Simulation summary

[r2SCAN] orthorhombic Cr1 Ru5 Zr6 (Immm, #71): local magnetic moment on Cr = 2.65 μ_B
[r2SCAN] monoclinic Al3 Co1 Sc6 (P2_1/m, #11): local magnetic moment on Co = 1.52 μ_B
[r2SCAN] ZrTi3Co2 (Cmcm): local magnetic moment on Zr = -0.11 μ_B, local magnetic moment on Co = -0.05 μ_B
[r2SCAN] monoclinic Br2 Np1 O6 Pu1 (C2/m, #12): local magnetic moment on Np = 0.18 μ_B, local magnetic moment on Pu = 1.59 μ_B
[r2SCAN+U] K2UBr4F2 (C2/m): local magnetic moment on U = 1.59 μ_B, local magnetic moment on F = -0.04 μ_B
[r2SCAN] CeCm4N5 (R-3m): local magnetic moment on Ce = -0.40 μ_B
[r2SCAN] Ba2SrTcO6 (P21/c): local magnetic moment on Tc = 0.55 μ_B
[r2SCAN] orthorhombic Co1 Ir1 Rh1 (Imm2, #44): local magnetic moment on Co = 1.97 μ_B, local magnetic moment on Rh = 0.07 μ_B, local magnetic moment on Ir = 0.12 μ_B
[r2SCAN] cubic Al1 Co2 Ge1 (Fm-3m, #225): local magnetic moment on Co = 0.80 μ_B, local magnetic moment on Al = -0.04 μ_B
[r2SCAN] tetragonal Am1 O1 Sb1 Zn1 (P4/nmm, #129): local magnetic moment on Am = 5.59 μ_B, local magnetic moment on Sb = -0.05 μ_B, local magnetic moment on O = -0.08 μ_B
[r2SCAN] hexagonal Ag2 Ge1 Y6 (P-62m, #189): local magnetic moment on Ge = -0.05 μ_B
[r2SCAN+rVV10] triclinic C14H24Cu2O18 (P-1, #2): local magnetic moment on Cu = 0.72 μ_B